We ran r²SCAN on a (001) slab of ZrTaO4 (P21/c) (outermost layer O, subsurface O and ZrTa) and found that its outer atoms move out from slab middle (O) is -0.21 Å.

We ran r²SCAN on a (001) slab of TaMnP (Pnma) (outermost layer Mn, subsurface P) and found that its outer atoms move out from slab middle (Mn) is 0.12 Å.